Calculated properties

CuO₇P₂Pb (P2₁/c) | r²SCAN | ΔE_hull: 0.0 meV/atom | cohesive energy per atom: 5.03 eV/atom | ρ_calc: 5.28 g/cm³ | formation energy per atom including spin-orbit coupling: -1.960 eV/atom
BaO₃Zn₂ (Cmc2₁) | r²SCAN | volume per atom: 14.9 Å³/atom
MgAgAs-type HfNiSn, temp. 600 K | r²SCAN | phonon frequency below which 50% of the heat is carried: 69 cm^-1 | phonon frequency below which 90% of the heat is carried: 149 cm^-1
HoIO₄Y₂ (P4/mmm) | r²SCAN | hole effective mass (harmonic mean over directions): 1.141 m₀ | largest single-site spin moment (m_max): 3.891 μ_B
CdS/Zn0.5Cd0.5S on GaAs(001) | HSE06 with spin–orbit coupling | conduction band offset of the second layer with respect to the first layer: 0.461 eV | valence band offset of the first layer with respect to the second layer: 0.062 eV | theoretical energy gap of the first layer: 2.043 eV | theoretical energy gap of the second layer: 2.565 eV
Li₂PbS₂Se₂Sn (P2), P2 ordering, 44% unlike pairs | r²SCAN+rVV10 (remark: doubtful: it includes the strain energy of another functional's geometry) | E_form: -0.93 eV/atom
Bi₃InS₆ (Cmc2₁), (110) slab, S termination above Bi | r²SCAN+rVV10 | surface energy γ: 0.38 J/m^2
C₂LaNaO₆ (Pmc2₁) | r²SCAN | elastic stiffness constant C44: 37.1 GPa | elastic stiffness constant C55: 29.9 GPa | elastic stiffness constant C66: 23.1 GPa
C₁₃H₁₆N₄O₃ (P1̄) | r²SCAN+rVV10 | elastic stiffness constant C24: 2.1 GPa | elastic stiffness constant C25: 3.4 GPa | elastic stiffness constant C26: -1.9 GPa | elastic stiffness constant C34: 9.5 GPa | elastic stiffness constant C35: 5.5 GPa | elastic stiffness constant C36: 4.7 GPa
As₂AuCa₂Pd (P6̄m2), (0001) slab, half a layer of AuAs termination above Ca | r²SCAN | surface energy γ: 1.06 J/m^2
alpha-Sr2V2O7 (P-1), at 300 K | r²SCAN | lattice thermal conductivity κ_L in the a direction: 1.1 W/m-K | κ_L,b: 1.0 W/m-K | lattice thermal conductivity κ_l in the c direction: 1.1 W/m-K
Al₃Ca₃Ge₂Zn (P6̄2m), neutral Ca vacancy defect (Vac_{Ca}), cell size N_atoms = 27 | GGA-PBEsol | mean density of states in a window of roughly ±0.4 eV centred on E_F: 0.283 states/eV per atom